DFT results

formula; symmetry; theory; result
monoclinic Ag1 Na3 O14 Te4; C2/m; SevenNet-0 (machine-learned potential); "cell volume (44 atoms) 576.5 Å³; volume per atom 13.10 Å³"
InGa2Al3As6; Cm; DFT-PBEsol; cell volume (Z = 2) 568.0 Å³
rhombohedral C5 Hf1 W4; R3̄m; DFT-r2SCAN; "cell volume (hexagonal axes) 320.1 Å³; number of formula units Z 3; volume per atom 10.67 Å³"
tetragonal Ca1 Cd2 Se4 Zn1; I4̄; r2SCAN+rVV10; "cell volume (Z = 2) 451.7 Å³; volume per atom 28.23 Å³"
rhombohedral Ge1 Se1 Sn1 Te1; R3m; PET-OMAD-S (machine-learned potential); cell volume (hexagonal axes, 12 atoms) 316.1 Å³
rhombohedral Pt1 Te2; R3̄m; r2SCAN+rVV10; cell volume (hexagonal axes, 9 atoms) 244.2 Å³
tetragonal Cd1 S5 Zn4; I4̄m2; DFT-PBEsol; "cell volume 405.2 Å³; number of atoms in the cell 20"
rock-salt NaBr; Fm-3m; DFT (LDA); cell volume (Z = 4) 197.1 Å³